Calculated properties

| formula | functional | γ (most stable face and termination, C-rich limit) [J/m²] | C-rich-limit work function ϕ of the energetically favoured termination of the easiest-to-form face [eV] |
|---|---|---|---|
| rock-salt zirconium monocarbide | r2SCAN | 1.71 | 4.04 |